DFT results

DFT-LDA gives SrAgCu in P-6m2 a computed band-gap energy of 0.00 eV. HSE06+D3 predicts that orthorhombic bismuth selenochloride in #62 has a computed band-gap energy of 2.54 eV. HSE06 hybrid DFT predicts that rhombohedral CsRb2Ag3Sb2 in #166 has a computed band-gap energy of 1.67 eV. Experimentally, Cd0.4Zn0.6O (alloy, wurtzite, P63mc) has an optical gap of 2.95 eV (direct, electrodeposited polycrystalline film, optical transmission). HSE06 hybrid DFT predicts that Cd2Zn3O5 in Cm (-2.4% uniaxial strain along [100]) has a computed band-gap energy of 1.59 eV.